Simulation summary

AlS [#160]
functional: r²SCAN
conventional cell volume (hexagonal axes, 12 atoms): 272.8 Å³
volume per atom: 22.73 Å³

SnTe<sub>3</sub> [#129]
functional: r2SCAN-L
conventional cell volume (8 atoms): 260.2 Å³

SrCa<sub>2</sub>Mg<sub>2</sub>Ga<sub>2</sub> [#166]
functional: PET-OMat-S (machine-learned potential)
conventional cell volume (hexagonal axes, Z = 3): 601.5 Å³
volume per atom: 28.64 Å³

CdZn2Te3 [P31m]
functional: r²SCAN
conventional cell volume (Z = 2): 368.4 Å³
volume per atom: 30.70 Å³

Ba<sub>3</sub>AgSn<sub>3</sub> [#44]
functional: r2SCAN+rVV10
conventional cell volume (14 atoms): 511.8 Å³

NiOsO<sub>4</sub> [#65]
functional: r²SCAN
conventional cell volume (Z = 2): 122.2 Å³

Sr2MgPd4As3 [P-4m2]
functional: r²SCAN
conventional cell volume (Z = 1): 200.2 Å³

Ga<sub>2</sub>AlNAs<sub>2</sub> [#119]
functional: GGA-PBE
conventional cell volume (12 atoms): 229.5 Å³